Calculated properties

When Ba2CaReO6 (space group P-1) is calculated with DFT (r2SCAN), the energy above hull is 0.0 meV/atom, the cohesive energy is 5.85 eV/atom, the density is 6.75 g/cm³ and the formation energy with spin-orbit coupling is -2.777 eV/atom. We ran DFT (r2SCAN) on orthorhombic Au2BiGa (space group No. 59) and found that its elastic constant (C11) is 96.9 GPa, its elastic constant (C12) is 68.3 GPa, its elastic constant (C13) is 78.6 GPa, its elastic constant (C22) is 154 GPa, its elastic constant (C23) is 75.7 GPa and its elastic constant (C33) is 99.6 GPa. When orthorhombic Mo3Nb4Pt (space group No. 47) is calculated with DFT (LDA), the density of states within about 0.2 eV of the Fermi level is 0.739 states/eV per atom. We ran DFT-PBEsol on Mo3Co3Cu (space group R3m) (at 4 GPa) and found that its lattice constant a is 2.624 Å, its lattice constant c is 44.28 Å, its density is 9.964 g/cm³, its mean distance to the nearest neighbour is 2.531 Å, its shortest distance from Mo to its first shell of neighbours is 2.528 Å and its longest distance from Mo to its first shell of neighbours is 2.919 Å.